DFT results

We ran r²SCAN on hexagonal Sc3In (P63/mmc) and found that its E_form is -0.38 eV/atom.
We ran r²SCAN+rVV10 on a random alloy of Cd0.944Pb0.056Se (P63mc) and found that its energy of mixing is 13.7 meV atom⁻¹, its enthalpic interaction parameter is 0.523 eV per shared site, its volumetric mass density is 5.67 g/cm³ and its volume in excess of the Vegard's law prediction is -0.1 %.
We ran r²SCAN+D3(BJ) on rhombohedral I6KLaNa2 (R3) (remark: doubtful) and found that its hole effective mass (harmonic mean over directions) is 1.252 m_e.
When RbI(100) [Fm-3m] with a CuAl(11-2) [C2/m] overlayer is calculated with r²SCAN+rVV10 with HSE06 band edges (remark: this method failed a lab check: a barrier's change between two metals on one substrate), the electron barrier height is 1.64 eV and the hole barrier height is 2.96 eV.
When Ba2CuO2F2 (I4/mmm) is calculated with HSE06, the largest magnitude of the magnetisation integrated over one Cu-centred atomic sphere is 0.66 μB.
We ran r²SCAN on Au4Zn2In (R-3m) and found that its L* is 93, its CIELAB a* (+ red, − green) is 1, its colour coordinate b* is 4 and its colour coordinate C* (CIELAB) is 4.
We ran optB88-vdW on trigonal C3TaTiW (P3m1) and found that its average DOS within approximately ±0.2 eV of the Fermi level is 0.381 states/eV per atom.
When wurtzite-stannite CdCu2GeS4 (Pmn2_1) is calculated with an optimally tuned hybrid (PBE-based, with a spin-orbit correction), the computed Eg,dir − Eg,fund (OT hybrid functional) is 0.00 eV.